DFT results

[r2SCAN+rVV10] K3Ho3ZrS8 (R-3m): cell volume (hexagonal axes) = 1176 Å³, number of atoms in the cell = 45
[PET-OMat-S+D3(BJ) (machine-learned potential)] GaIn7P5As3 (P3m1): unit-cell volume = 415.7 Å³, number of formula units Z = 1